Computed values

1. MoAl12 in Im-3: PBEsol+DMFT largest long-lived d-shell local moment in the paramagnetic state 0.057 Bohr magnetons, max. d-shell μ_inst 1.694 Bohr magnetons
2. RuPb2 in P4_2/mnm: PBEsol+DMFT largest long-lived d-shell local moment in the paramagnetic state 0.132 Bohr magnetons, max. d-shell μ_inst 1.468 Bohr magnetons, QP mass enhancement 1.170